K2IrCl2Br4 (I4/mmm) by BLYP (remark: doubtful: the smearing may have much effect on the result) -> magnetic moment 0.20 μB/formula unit
Ni2Cu3Au2 (C2/m) by r2SCAN meta-GGA -> total magnetic moment per formula unit 0.00 μB